Calculated properties

[r2SCAN meta-GGA] ZnPtF6 (space group R-3): cell volume V (hexagonal axes) = 295.0 Å³, number of formula units Z = 3